DFT results

AgF6Zn (R-3, rhombohedral) / HSE06 / calculated minimum direct band gap: 1.67 eV
Cs8Sb2Te (Immm, orthorhombic) / r2SCAN+rVV10 / Cs 5p PDOS per atom integrated over occupied states: 6.0 / VBM-referenced center of mass of the occupied Cs 5p partial DOS: -10.04 eV / Sb 5s PDOS per atom integrated over occupied states: 1.8 / VBM-referenced center of mass of the occupied Sb 5s partial DOS: -7.12 eV / Sb 5p PDOS per atom integrated over occupied states: 4.8 / VBM-referenced center of mass of the occupied Sb 5p partial DOS: -0.36 eV
RbYIn2I6 (R3) / PBEsol (remark: doubtful) / electron band mass: 1.76 m_0
Fe2Mn3O24P6Ti (P1, triclinic) / r2SCAN+U / B_0: 134 GPa
Ba2MnMoO6 (R-3m, rhombohedral) / r2SCAN+U / formation energy per atom: -2.6 eV per atom
ScCr6Ge6 (Amm2) / r²SCAN / largest on-site spin moment (sphere-integrated): 2.66 μ_B
CsI6RbSn2 (Pmc21, orthorhombic) / r2SCAN+rVV10 / atomic volume: 44 Å^3/atom
F4MoO (P4/n, tetragonal) / r²SCAN / B_0: 11 GPa
BiRbTe2 (R-3m, rhombohedral) / r2SCAN+rVV10 / atomic volume: 38 Å^3/atom
double perovskite Ca2MgO6W, (001) face, terminated by 2 O, with MgW beneath, from the bulk band edges / r²SCAN / surface ionisation energy: 6.9 eV
YbHf2Ir3 (P4/mmm) / r²SCAN / resistivity–mean free path product along the worst axis: 36.0 ×10⁻¹⁶ Ω m²
AlInP2(100) [P-4m2] [zincblende (110)]/LaOF(100) [P4/nmm] interface / r2SCAN+rVV10 / work of separation (WoS): 1.96 J/m² / shortest film–substrate distance: 1.78 Å / interfacial dipole energy: 2.81 eV
Tl2MnCl2F2 (I4/mmm) / r2SCAN+U+rVV10 / energy separation to the next valence band of the same spin: 0.00 eV
VO2 (Fm-3m), on the lattice of WO2 / vdW-DF2 / elastic constant C12: 8.26 GPa / elastic constant C44: 17.45 GPa / highest spin magnetic moment among all atomic sites: 1.159 μ_B / Poisson's ratio (Hill): 0.310 / longitudinal acoustic velocity (polycrystalline average): 6.709 km s⁻¹ / S-wave velocity of the polycrystalline material: 3.519 km s⁻¹
Cr3GaMn2Se8 (R-3m, rhombohedral) / HSE06 / calculated minimum direct band gap: 1.06 eV
NbNi5 (F-43m, cubic), under an applied pressure of 6 GPa / OFR2 / calculated energy band gap: 0.0 eV
Ba8In2Rh (C2/m, monoclinic) / r²SCAN / second-order elastic constant C44: 7.1 GPa / second-order elastic constant C55: 2.1 GPa / second-order elastic constant C66: 10.5 GPa / second-order elastic constant C15: -1.1 GPa / second-order elastic constant C25: -1.3 GPa / second-order elastic constant C35: -0.7 GPa
wurtzite CuI / r2SCAN+rVV10 and r2SCAN / Raman shift of the strongest line: 141 cm-1 / area percentage of the strongest Raman peak: 46 / Raman scattering efficiency S of the strongest mode: 410 ×10⁻⁹ per cm per sr / total Raman scattering efficiency: 890 ×10⁻⁹ per cm per sr / directionally averaged high-frequency permittivity: 5.68 [lab value: CuI (zincblende, F-43m): electronic permittivity = 5.5]
chalcopyrite ZnGeAs2 (I-42d) / r²SCAN / fixed-lattice dE_VBM/dT at 300 K: 0.08 meV/K / shift of the valence band top due to zero-point vibrations in a fixed cell: 12 meV / phonon-induced shift of the valence band top at T = 300 K in a fixed cell: 30 meV
F72In12NP11 (P-3m1, trigonal) / r²SCAN / ρ: 3.60 g/cm3 / signed distance to the hull of all other phases (positive above): 228 meV/atom / cohesive energy (E_coh): 3.84 eV per atom
Au2BaSSe3Si (P1, triclinic) / r2SCAN+rVV10 (remark: without LO-TO splitting) / highest Γ-point phonon frequency: 483 cm-1
SbScSe (P4/nmm, tetragonal) / r²SCAN / D(E) averaged from about 0.4 eV below to about 0.4 eV above E_F: 0.434 states/eV per atom
Al2Ga6P7Sb (P1, triclinic), In replacing Al (In_Al) (next to 2 P and 2 Sb), 1 of 4 replaced / r²SCAN / ΔE_sub: 0.8 eV
HfNbPt2Ge2 (Pmn21) / r²SCAN / D(E) averaged from about 0.4 eV below to about 0.4 eV above E_F: 0.449 states/eV per atom